First-principles data

With r2SCAN + spin-orbit coupling, we obtain for electrons in Hf7ZrO16 (P-1) a thermopower at 600 K for a doping level of 1e+18 cm⁻³ of -675 μV K⁻¹, a thermopower at 600 K for a doping level of 1e+19 cm⁻³ of -477 μV K⁻¹, a thermopower at 600 K for a doping level of 1e+20 cm⁻³ of -281 μV K⁻¹ and a thermopower at 600 K for a doping level of 1e+21 cm⁻³ of -99 μV K⁻¹.